Simulation summary

Crystal  Symmetry  System  Method  Lowest optical phonon at the zone centre (negative if imaginary) [cm⁻¹]
ZnAl2S2Se2  Cmm2  -  DFT-PBE  103.9
AlAs  -  biaxial ε_∥ = +1.5%, (110) plane  CHGNet 0.3.0 (machine-learned potential)  203.2